Simulation summary

According to PBEsol, W2IrRh3Al2 (No. 107) has a cell volume (16 atoms) of 221.3 Å³ and a volume per atom of 13.83 Å³.